We ran r²SCAN+U on CoTaWO6 (P4_2nm) and found that its cell volume (Z = 2) is 203.4 Å³.